Calculated properties

At the PBEsol level, BaMg$_2$Se$_3$ (Cc) shows a volume of the unit cell (24 atoms) of 688.1 Å³ and a volume per atom of 28.67 Å³.
According to PBE, Cu$_2$InSb (P4/mmm) has a volume of the unit cell of 75.43 Å³ and a number of formula units Z of 1.